DFT results

OFR2 run on Ag2CuVTe4 (P-42m) finished: unit-cell volume = 231.4 Å³, number of atoms in the cell = 8
PBEsol run on Ni2MnFe (C2) (remark: doubtful) finished: cell volume (24 atoms) = 256.8 Å³
r2SCAN run on Al2TeS2 (I41md) finished: unit cell volume (Z = 4) = 515.4 Å³
SevenNet-0 (machine-learned potential) run on Ta2NbCN2 (P3m1) finished: unit cell volume (Z = 1) = 67.76 Å³